Simulation summary

crystal	space group	functional	result
BaPd2P4	#139	PBEsol	volume of the conventional unit cell (Z = 2) 272.0 Å³
MnAu2	#71	r2SCAN	unit-cell volume (Z = 2) 100.4 Å³
Mn3ICl7	#8	r2SCAN+U+rVV10	cell volume (Z = 2) 548.7 Å³
NaAg4I5	#139	PBEsol	volume of the unit cell (20 atoms) 553.8 Å³